Simulation summary

S on Zn's site in ZnBe2S3 (Fdd2) (in the growth that favours it most) was studied in r²SCAN with HSE06 band edges, where its formation energy (E_F = E_g/2) equals 2.69 eV.
Rb3Ag3Sb2 (R-3m) was studied in r2SCAN, where its static dielectric constant ε_0 equals 11.5.
rhombohedral Al2 Ga1 Mg1 Pd4 (R-3m, no. 166) was studied in r2SCAN, where its G equals 49.0 GPa, its Young's modulus equals 132 GPa, its Poisson's ratio equals 0.35, its crystallographic density D_x equals 8.17 g/cm^3, its bulk modulus B equals 148 GPa and its universal elastic anisotropy (A_U) equals 1.3.
Within HSE06, tetragonal Al1 F4 Rb1 (P4/mmm, no. 123) is found to have a calculated E_g of 9.41 eV.
Within r2SCAN, cubic Co1 Nb1 Si1 (F-43m, no. 216) (on the lattice of MoCoSi) is found to have a net spin moment of 0.00 μB per atom.
melt-quenched amorphous Se-Sb-As (42 at.% Sb and 11 at.% As, balance Se) was studied in r²SCAN+rVV10 (remark: a learned potential made the glass), where its harmonic vibrational heat capacity per unit mass at 100 K equals 0.198 J/g·K, its harmonic vibrational heat capacity per unit mass at 150 K equals 0.227 J/g·K, its harmonic vibrational heat capacity per unit mass at 200 K equals 0.240 J/g·K, its harmonic vibrational heat capacity per unit mass at 250 K equals 0.246 J/g·K, its harmonic vibrational heat capacity per unit mass at room temperature equals 0.250 J/g·K and its harmonic vibrational heat capacity per unit mass at 400 K equals 0.253 J/g·K.
Within HSE06, tetragonal Au3 Pd1 Sc2 (P4mm, no. 99) is found to have a lowest zone-centre optic mode frequency (negative when imaginary) of 68.61 cm-1.
cubic Ce1 Rh3 (Pm-3m, no. 221) was studied in r2SCAN, where its SC transition temperature (mu star = 0.10) equals 0.15 K and its SC transition temperature (mu star = 0.16) equals 0.00 K.
orthorhombic Ag2 F4 Mg1 (Cmmm, no. 65) was studied in r2SCAN, where its maximum phonon frequency equals 517 cm-1 and its highest Γ-point LO phonon wavenumber equals 517 cm-1.
rhombohedral As3 H4 Mn1 N1 S6 (R3, no. 146) was studied in r2SCAN, where its net spin moment equals 0.33 μB per atom.
tetragonal Ag1 Ga3 P2 Se2 (P-4m2, no. 115) was studied in PBEsol, where its electron effective mass equals 0.07 m_e.
Within PBEsol, monoclinic Al2 Co3 Ga1 In1 (C2/m, no. 12) (-4.5% biaxial strain in the (001) plane) is found to have a longest Ga bond length in the first coordination shell of 2.461 angstrom and a strain along the (001) plane normal of 3.079 %.